Computed values

- YSc2N3 (P-3m1): r²SCAN + SOC (remark: The undoped crystal's own electrons and holes change the coefficient by 10 μV/K or more up to 10¹⁹ per cm³ at 600 K and up to 10²⁰ at 900 K, and the second set's often at heavier doping and lower temperature too. Those values, of which some even have their sign reversed, hang on the gap, and on giving electrons and holes the same relaxation time. r2SCAN usually makes a gap too narrow. HSE06 gives these bands a gap of 0.90 eV) intrinsic electrical conductivity divided by the relaxation time at 300 K 0.0026 ×10¹⁸ per Ω m s, intrinsic electrical conductivity divided by the relaxation time at 600 K 0.25 ×10¹⁸ per Ω m s, intrinsic electrical conductivity divided by the relaxation time at 900 K 1.5 ×10¹⁸ per Ω m s
- RhScMgO4 (No. 74): r²SCAN + SOC intrinsic σ/τ along the a axis at 900 K 0.0012 ×10¹⁸ per Ω m s, b-axis electrical conductivity per relaxation time σ/τ of the undoped material at 900 K 0.0015 ×10¹⁸ per Ω m s, conductivity-to-relaxation-time ratio (undoped, c direction, 900 K) 0.0014 ×10¹⁸ per Ω m s